Calculated properties

Ti6O (P-31m)
functional: r²SCAN
remark: doubtful: it includes the strain energy of another functional's geometry
energy of formation: -0.89 eV per atom

MnCo2As (Cmcm)
functional: r²SCAN
shear modulus: 49 GPa
Young's modulus: 130 GPa

RbHSO4 (Pc), Rb_{i} defect
functional: r²SCAN with HSE06 band edges
remark: further charges may be stable
unpaired electrons (charge +1): 0.00
unpaired electrons (charge 0): 1

In2Al3As5 (Cm)
functional: mBEEF
mean electron mass: 0.09 electron masses